## MgLaInSiO₆ (I4̄, no. 82)
HSE06 results
remark: doubtful: the cell and its end members may not have kept one structure
MgLa₂SiO₆–MgIn₂SiO₆ mixing energy (I4/m endmembers as reference): 10.49 meV atom⁻¹